{"compound": "SrLaNi2Ge4", "space_group": "Amm2", "method": "r2SCAN meta-GGA", "colour CIELAB (L*)": 72, "colour CIELAB (a*)": 0.00, "colour CIELAB (b*)": 4, "colour CIELAB (C*)": 4}
{"compound": "Sr3GaN3(0001) (P63/m) covered by InTe(111) (Fm-3m)", "method": "r²SCAN+rVV10", "shortest distance across [Å]": 2.18, "interface dipole [eV]": 1.64}
{"compound": "La4Si2O7S3", "space_group": "I41/amd", "method": "r2SCAN meta-GGA", "vibrational free energy (50 K) [meV/atom]": 64, "vibrational free energy (100 K) [meV/atom]": 62, "vibrational free energy (200 K) [meV/atom]": 50, "vibrational free energy (298 K) [meV/atom]": 30, "vibrational free energy (600 K) [meV/atom]": -67, "vibrational free energy (1000 K) [meV/atom]": -251}
{"compound": "Cr2Mn", "space_group": "C2/m", "system": "-3% biaxial strain in the (010) plane", "method": "MEAM (force field)", "energy relative to the unstrained cell [meV/atom]": 19.08, "mean in-plane stress, positive in tension [GPa]": -8.292}